BeHfGe in P6_3/mmc by r2SCAN+rVV10 => plasma frequency along the a axis 2.71 eV, plasma frequency ωp along b 2.71 eV, plasma frequency for light polarized along c 2.64 eV, maximum directional plasma frequency ωp,max 2.71 eV
CuRh2Sb in I4/mmm by r2SCAN+rVV10 => plasma frequency along the a axis 5.15 eV, plasma frequency ωp along b 5.15 eV, plasma frequency for light polarized along c 7.40 eV, maximum directional plasma frequency ωp,max 7.40 eV
CdBa in Pm-3m by r2SCAN+rVV10 => plasma frequency along the a axis 4.70 eV, plasma frequency ωp along b 4.70 eV, plasma frequency for light polarized along c 4.70 eV, maximum directional plasma frequency ωp,max 4.70 eV
Sc3Se4 in R-3m by DFT (r2SCAN) => plasma frequency along the a axis 2.86 eV, plasma frequency ωp along b 2.86 eV, plasma frequency for light polarized along c 0.41 eV